First-principles data

| formula | symmetry | method | ω_max [cm-1] | maximum longitudinal phonon frequency at the Gamma point [cm-1] | average phonon frequency [cm-1] | θD (from mean phonon frequency) [K] | largest frequency gap in the phonon band structure [cm-1] | vibrational energy at 0 K [meV atom⁻¹] |
|---|---|---|---|---|---|---|---|---|
| rhombohedral CrF3 | R-3c, #167 | r2SCAN+U | 701 | 701 | 337 | 647 | 66 | 62.7 |
| orthorhombic In4As3P | Pmm2, #25 | r2SCAN+rVV10 | 325 | 322 | 162 | 310 | 66 | 30.1 |